crystal, symmetry, case, theory, remark, result
Mg4RhCu intermetallic, #123, -, r²SCAN, -, electron occupation of the 4d subshell per rhodium atom 8.9; EF-referenced center of mass of the occupied Rh 4d partial DOS -2.10 eV; electron occupation of the 3d subshell per copper atom 9.9; EF-referenced center of mass of the occupied Cu 3d partial DOS -3.20 eV
rutile O2Sn, #136, "C–vacancy pair moving on the O sublattice, neutral, unpaired electrons: 2", r²SCAN, "At the lowest form or the saddle a carrier is only weakly bound, and spreads over much of the supercell", energy barrier for migration along [0 0 1] 2.39 eV; highest solute-jump saddle-point energy Esp 1.93 eV; upper bound on the 3D migration barrier 2.68 eV
D019 Ni3Sn, -, "under biaxial strain of +1.6% in the (0001) plane, other dimensions fixed", r²SCAN, -, mean density of states in a window of roughly ±0.2 eV centred on EF 0.608 states/eV per atom; ΔE vs. the undeformed cell 8.178 meV atom⁻¹; average in-plane stress (tensile positive) 6.198 GPa
HgPb3Se3Te, #160, at 8 GPa, optPBE-vdW, -, lowest zone-centre optic mode frequency (negative when imaginary) 27.15 cm^-1
Ni6Zn5Al intermetallic, #12, -, r²SCAN, -, magnetization M 0.00 μB/atom
Ni3TeO6, R3, -, r²SCAN+U, -, average on-site IFC (Ni) 200 N/m; average on-site IFC (Te) 696 N/m; average on-site IFC (O) 230 N/m
MnFeNi4, C2/m, -, r²SCAN, -, average QTAIM charge of Mn 0.61 e; average QTAIM charge of Fe 0.40 e; average QTAIM charge of Ni -0.25 e
Pt4Ni5 intermetallic, #139, "(100) surface plane, thickness t = 3.9 Å", HSEsol, "doubtful: the cells may be in different spin or electronic states, so their differences needn't come from the stated change", magnetization M 0.90 μB/atom